Simulation summary

Within dielectric-dependent PBE0, the GaSb/a-LaTaO4 interface (remark: a learned potential made the glass; this method failed its lab check) is found to have a computed insulator bandgap E_g of 5.797 eV. Within dielectric-dependent PBE0, the GaAs/a-Ga0.8Si0.2O1.16N0.29 interface (remark: a learned potential made the glass; this method failed its lab check) is found to have a computed insulator bandgap E_g of 4.349 eV.